Calculated properties

With LDA, we obtain for ordered Cd0.75Hg0.25Te (Pmm2) (remark: doubtful: it includes the strain energy of another functional's geometry) a relative energy vs. I-42m ordering of 0.271 meV/atom.